First-principles data

[PET-OMAD-S (machine-learned potential)] Zr3As4 (I-43d, cubic): unit-cell volume (28 atoms) = 529.2 Å³
[WC] LiInPtSn (F-43m): unit cell volume (Z = 4) = 287.4 Å³
[r2SCAN meta-GGA] Mg10Ni3Pt27 (I4/m, tetragonal): unit cell volume (160 atoms) = 2387 Å³, volume per atom = 14.92 Å³
[GFN1-xTB (tight binding)] rhodium (I4/mmm, tetragonal): cell volume (2 atoms) = 29.08 Å³
[r2SCAN meta-GGA] Ba2AgC (C2/m, monoclinic): cell volume V = 619.8 Å³, number of atoms in the cell = 16
[MACE-MPA-0 (machine-learned potential)] MnFe4 (C2/m, monoclinic): conventional cell volume (Z = 2) = 115.3 Å³, volume per atom = 11.53 Å³
[r2SCAN meta-GGA] Sc2OsIr (P4/mmm): cell volume V (Z = 1) = 65.84 Å³
[r2SCAN meta-GGA] bismuth telluride (R-3c, rhombohedral): cell volume V (hexagonal axes) = 1154 Å³, number of formula units Z = 6, volume per atom = 38.47 Å³
[r2SCAN meta-GGA] CsCdN3O6 (R3, rhombohedral): unit cell volume (hexagonal axes) = 486.3 Å³, number of atoms in the cell = 33, volume per atom = 14.74 Å³
[r2SCAN meta-GGA] CdSiAsN (I212121): unit cell volume = 281.4 Å³, number of atoms in the cell = 16
[r2SCAN meta-GGA] Nb2MoFe (P4/mmm, tetragonal): volume of the unit cell = 63.20 Å³, number of atoms in the cell = 4, volume per atom = 15.80 Å³
[PET-MAD-S 1.6 (machine-learned potential)] Hf2Zr4CN5 (C2/m, monoclinic): cell volume V (24 atoms) = 291.3 Å³
[GGA-PBE] VCoSi (F-43m, cubic): unit cell volume (Z = 4) = 159.0 Å³, volume per atom = 13.25 Å³
[SevenNet-0 (machine-learned potential)] silver orthotellurate (R-3, rhombohedral) (remark: doubtful: it relaxed to a cell whose proportions differ from the given one's by over 8%): unit cell volume (hexagonal axes) = 603.2 Å³, number of formula units Z = 3
[r2SCAN meta-GGA] SrMn2NAs (Cmcm, orthorhombic): cell volume V = 343.3 Å³, number of formula units Z = 4, volume per atom = 17.17 Å³
[r2SCAN+rVV10] H2S·2HF (P1, triclinic): unit-cell volume = 88.69 Å³, number of formula units Z = 1